Task: estimate the r²SCAN result for the (110) surface of TmNiBi (space group F-43m) (ending in TmNiBi over TmNiBi) (remark: 4f levels left out).
Answer: calculated surface gap 0.00 eV

Task: estimate the r²SCAN result for the (110) antifluorite beryllium carbide surface (top layer Be2C, then Be2C).
Answer: calculated surface gap 1.24 eV

Q: What does r2SCAN+rVV10 give for the (010) Sr5Al2As6 surface (space group Pbam) (top layer a half layer of Sr, then Sr and As)?
A: The calculated surface gap is 0.00 eV.

Q: What does r²SCAN give for the (001) surface of Sc2WO6 (space group P42/mnm) (ending in Sc over 2 O)?
A: The calculated surface gap is 2.91 eV.

Q: What does r2SCAN+rVV10 give for the (010) Nb2PS10 surface (space group P2_12_12) (top layer S, then 4 S)?
A: The calculated surface gap is 0.00 eV.

Q: What does r2SCAN+rVV10 give for the (010) facet of anorpiment (arsenic trisulfide) (top layer S, then S and As)?
A: The calculated surface gap is 2.03 eV.

Task: estimate the r2SCAN+U result for the (110) InV2O6 surface (space group P-1) (top layer 2 O, then 2 O and V2O).
Answer: calculated surface gap 0.81 eV

Q: What does r²SCAN give for the (012) K2(OH)Br surface (space group P2_1/m) (top layer H (out of KHBr), then O, K, KBr (out of KHBr) and KHBr)?
A: The calculated surface gap is 3.87 eV.

Q: What does r2SCAN+rVV10 give for the (130) BaLaAgSe2S surface (space group Cmcm) (top layer Ag, then BaS)?
A: The calculated surface gap is 1.68 eV.

Q: What does r2SCAN+U give for the (110) BiMnGeO5 surface (space group C2/c) (top layer O, then GeO)?
A: The calculated surface gap is 1.26 eV.

Task: estimate the r2SCAN+U result for the (01-1) surface of CaMn4Si5O15 (space group P-1) (ending in half a plane of O over Mn (out of MnO), O (out of MnO), half a plane of O and Si).
Answer: calculated surface gap 3.36 eV

Task: estimate the r2SCAN+U result for the (31-1) surface of Cu2Mn3O8 (space group C2/m) (ending in O over MnO2).
Answer: calculated surface gap 0.77 eV

Q: What does r²SCAN give for the (211) Mg2ZnN2 surface (space group I4/mmm) (top layer Mg, then N)?
A: The calculated surface gap is 0.74 eV.

Q: What does r²SCAN give for the (010) PdAuF5 surface (space group P-1) (top layer a half layer of Au, then F)?
A: The calculated surface gap is 0.35 eV.

Q: What does r²SCAN give for the (001) facet of NaAlF4 (sodium tetrafluoroaluminate) (space group Cmcm) (top layer a half layer of F, then NaAlF)?
A: The calculated surface gap is 6.35 eV.

Task: estimate the r2SCAN+U result for the (112) facet of Na4FeO4 (sodium ferrate(IV)) (space group P-1) (top layer O (out of NaO), then Na, Na (out of NaO) and NaFe).
Answer: calculated surface gap 0.92 eV

Task: estimate the r²SCAN result for the (001) BiAuOTe surface (space group P4/nmm) (top layer a half layer of Au, then Te).
Answer: calculated surface gap 0.00 eV

Task: estimate the r2SCAN+rVV10 result for the (130) Ca4GeSe5 surface (space group I4) (top layer Ca4GeSe5, then Ca4GeSe5).
Answer: calculated surface gap 2.38 eV

Q: What does r²SCAN give for the (100) Sr2BN2Cl surface (space group Pnma) (top layer Cl, then Sr)?
A: The calculated surface gap is 3.03 eV.

Q: What does r2SCAN+U give for the (121) perovskite yttrium chromite surface (top layer O, then 3 O)?
A: The calculated surface gap is 2.04 eV.